First-principles data

## MoZn7 (Fm-3m), interstitial N
r2SCAN results
volume change on inserting one N atom: 7.9 Å^3
net cell magnetic moment change ΔM for one added N atom: 0.24 μB